Calculated properties

Cd4SSeTe2 (space group R3m, no. 160); DFT-r2SCAN; volume of the unit cell (hexagonal axes, 24 atoms) 744.2 Å³; volume per atom 31.01 Å³
Ba3SrCa2S6 (space group Cm, no. 8); DFT-PBEsol; unit-cell volume (Z = 2) 662.3 Å³
ZrGeTe (space group P4/nmm, no. 129); r2SCAN+rVV10; unit cell volume 129.8 Å³; number of formula units Z 2
Ti5TaC6 (space group C2/m, no. 12); DFT-r2SCAN; cell volume 247.4 Å³; number of atoms in the cell 24